YSc2Se3Cl3 [Pmmn]; r2SCAN+rVV10; density-of-states mass of the electrons 3.77 mₑ; electron mass in the lightest direction 1.33 mₑ; electron mass in the heaviest direction 3.19 mₑ; electrons' distance to the next band at their edge 0.02 eV; density-of-states mass of the holes 1.48 mₑ; hole mass in the lightest direction 0.32 mₑ
LiCu2F6 [P42/mnm]; r2SCAN meta-GGA; density 4.37 g/cm³; cohesive energy 3.72 eV/atom
Sn3SSe5 [P31m], sheet, 2 layers; DFT-LDA; cleavage energy 0.3 J/m²
CaZrO$_3$ [R3c, rhombohedral]; r2SCAN meta-GGA; largest coupling of a longitudinal thickness vibration 7.9 %; largest longitudinal piezoelectric strain coefficient 11.9 pC/N; largest longitudinal piezoelectric stress coefficient 1.86 C/m²; largest transverse coefficient e31,f of a clamped film 1.05 C/m²; largest longitudinal piezoelectric voltage coefficient 53.9 mV m/N; largest harvesting figure e31,f²/ε 5.2 GPa
Ru$_5$Pt [R32, rhombohedral]; SevenNet-l3i5 (machine-learned potential); lowest optical phonon at the zone centre (negative if imaginary) 85.28 cm⁻¹
CaBiO2I [I4mm]; r2SCAN+rVV10; magnetic moment 0.0 μB per atom
Mo$_2$RhPt [P4mm, tetragonal]; r2SCAN meta-GGA (remark: without LO-TO splitting); highest zone-center phonon 272 cm⁻¹
L12 TiPd$_3$; DFT (PBE); mean Fermi velocity 2.407 10⁵ m/s
(HBr)(HI)2 [Cmc21]; r2SCAN+rVV10; magnetic moment 0.0 μB per atom
rock-salt SrS [Fm-3m]; GW (G0W0 from PBE); computed band gap 4.0 eV; vs measured: band gap = 4.3 eV (face-centred cubic)
GdBi$_2$O$_4$Cl [P4/mmm, tetragonal]; r2SCAN+rVV10; formation energy -2.3 eV per atom
CeRe$_2$SiC [Cmcm, orthorhombic]; r2SCAN meta-GGA; density 11.49 g/cm³; energy above competing phases -50 meV/atom; cohesive energy 6.78 eV/atom; states at Fermi level 0.61 per eV per atom